First-principles data

crystal & symmetry & case & method & remark & maximum zone-center phonon frequency (no LO-TO splitting) [1/cm] \\
\hline
CrTiSiC3 & P3m1 & - & DFT (PBEsol) & without LO-TO splitting & 763 \\
Al3Cu2NiHfSc2 & Amm2 & - & PET-OMat-S (machine-learned potential) & without LO-TO splitting & 310 \\
B5PAsSb3 & R3m & (10-10) in-plane biaxial strain of -1.5% & CHGNet 0.3.0 (machine-learned potential) & without LO-TO splitting & 794 \\
NbYSi & P4/nmm & - & PET-OMat-S (machine-learned potential) & without LO-TO splitting & 298 \\